DFT results

crystal  symmetry  functional  result
GaInSe2  P-3m1, No. 164  PBE+D3(BJ)  unit cell volume 430.9 Å³; number of formula units Z 4; volume per atom 26.93 Å³
Pt6Si4Zr  P-6m2, No. 187  DFT-HSE06  unit cell volume (Z = 1) 166.5 Å³; volume per atom 15.13 Å³